Calculated properties

monoclinic RuIr2NiSi8 (space group #8) / PET-OMat-S (machine-learned potential) / volume of the conventional unit cell: 359.8 Å³ / number of atoms in the cell: 24 / volume per atom: 14.99 Å³
Ag4Al7 (space group C2/m) / EAM (force field) / volume of the conventional unit cell: 366.6 Å³ / number of atoms in the cell: 22 / volume per atom: 16.66 Å³